DFT results

nitrosonium hexafluorophosphate (R3, rhombohedral) | r²SCAN+rVV10 | density 2.78 g cm⁻³ | atomization energy per atom 3.97 eV atom⁻¹
MgSrSi (Pnma, orthorhombic), conduction-band electrons | HSE06+SOC | maximum power factor divided by relaxation time at 300 K with a Seebeck coefficient magnitude of at least 100 μV/K 4.8 ×10¹⁰ W/(m K² s) | maximum power factor divided by relaxation time at 600 K with a Seebeck coefficient magnitude of at least 100 μV/K 36 ×10¹⁰ W/(m K² s)
Y2Ag2NpS6 (C2/m) | r²SCAN | ΔE_hull 24 meV atom⁻¹ | atomization energy per atom 4.91 eV atom⁻¹ | density 5.11 g cm⁻³ | E_form (SOC) -1.625 eV atom⁻¹
WS1.778Se0.222 (P63/mmc), random alloy | r²SCAN+rVV10 | cell volume per atom 18.4 A^3/atom
InPSeS3 (P1, triclinic), temp. 300 K | r²SCAN+rVV10 | cutoff frequency for 50% of the phonon heat transport in 100 nm grains 41 1/cm | cutoff frequency for 90% of the phonon heat transport in 100 nm grains 66 1/cm
InTi2Sc (Cmcm, orthorhombic) | r²SCAN | DOS(E_F) 0.48 per eV per atom
ScLaSe2 (R-3m, rhombohedral) | AM05 (remark: doubtful: it includes the strain energy of another functional's geometry) | ΔH_f -1.83 eV atom⁻¹
Hf2ON2 (P1, triclinic), vacancy on the oxygen sublattice, 1a site at (0.56, 0.03, 0.78) | r²SCAN with HSE06 band edges (remark: further charges may be stable) | PL FWHM (300 K, hole capture, initial charge +1) 0.51 eV
IrZnGa2 (P42nm), temperature: 300 | Boltzmann equation in r²SCAN | directionally averaged lattice thermal conductivity κ_L at 300 K from the r2SCAN phonon BTE 3.91 W/(m K) | r2SCAN BTE phonon thermal conductivity κ_ph in the direction of poorest heat conduction at 300 K 3.45 W/(m K) | ratio of maximum to minimum directional lattice thermal conductivity at 300 K from the Boltzmann transport equation with the r2SCAN functional 1.20 | mean fractional phonon linewidth at T = 300 K from r²SCAN Boltzmann transport calculations 1.60 % | coherence fraction κ_C/(κ_P + κ_C) at 300 K from r2SCAN BTE calculations 5.59 %
In4Se3S (P63mc, hexagonal) | r²SCAN+SOC (remark: The undoped crystal's own electrons and holes change the coefficient by 10 μV/K or more up to 10¹⁸ per cm³ at 900 K, and the second set's often at heavier doping and lower temperature too. Those values hang on the gap, and on giving electrons and holes the same relaxation time. r2SCAN usually makes a gap too narrow. HSE06 gives these bands a gap of 1.25 eV) | intrinsic Seebeck coefficient at 600 K -303 uV/K
Ti4Au2N3 (P-3m1, trigonal) | PBEsol | bulk modulus B_0 219 GPa
MoWTa2P4 (P-6m2, hexagonal) | RPA@r²SCAN | ΔH_f -0.75 eV atom⁻¹
TlHg3Cl7 (C2/m) | r²SCAN+rVV10 | ΔH_f -0.91 eV atom⁻¹
PbCd5S3Se3 (P3m1, trigonal) | HSE06@PBE | calculated min. direct gap 1.698 eV
SnMgSi2O6 (C2/c, monoclinic) | r²SCAN | average net Bader charge per Mg atom 1.77 e | average net Bader charge per Sn atom 1.46 e | average net Bader charge per Si atom 3.34 e | average net Bader charge per O atom -1.65 e
Hf5CuSn3 (P63/mcm) | r²SCAN | bulk modulus B_0 127 GPa
Ca2Pd5Zn4 (Fmmm) | r²SCAN | DOS(E_F) 0.36 per eV per atom
Hg5BeTe6(010) surface (Cm, monoclinic), 20.2 Å slab | r²SCAN | VBM depth below vacuum 5.08 eV
EuSrH2I2 (P4mm, tetragonal) | r²SCAN+rVV10 | M_tot (monolayer) 7 μB per formula unit | monolayer thickness between outermost atomic centers 5.76 Å | layer strain upon isolation from the bulk -1.4 % | center-to-center distance between adjacent layers in the bulk 8.38 Å | shortest interlayer contact distance d_min 4.14 Å
GaLiSi2O6 clinopyroxene (C2/c, monoclinic), lithium on the gallium site, Δμ at the growth limit of lowest defect ΔH_f | r²SCAN with HSE06 band edges (remark: The perfect crystal gains by a distortion that a defect or a carrier set off in another calculation, so it is probably unstable at 0 K, and these numbers are for the undistorted form) | E_f(q = +1, E_F = E_VBM) 4.65 eV | E_f(q = -1, E_F = E_VBM) 5.59 eV | E_f(q = -2, E_F = E_VBM) 7.63 eV
Bi3LaS6 (P21/m, monoclinic) | r²SCAN+rVV10 | specific heat at constant volume at 298 K 0.246 kJ/(kg K)
AlGeTe (R-3m, rhombohedral) | HSE06 | calculated energy band gap 1.30 eV
ZnPtSr (P63/mmc, hexagonal) | HSE06 | calculated energy band gap 0.00 eV
Bi2SrBa2 (Cmc21, orthorhombic) | r²SCAN+rVV10 | Sr-site V_zz 3.01 ×10²¹ V/m² | (V_xx − V_yy)/V_zz at the Sr site 0.14 | size of the Sr NMR quadrupolar coupling C_Q 22.2 MHz | max. NQR freq. (Sr) 3.69 MHz